| Crystal | Symmetry | Functional | Remark | Energy of mixing from Mo and Au in the Im-3m structure [meV/atom] |
|---|---|---|---|---|
| AuMo3 | No. 225 | LDA | doubtful: the cell and its end members may not have kept one structure | 393.8 |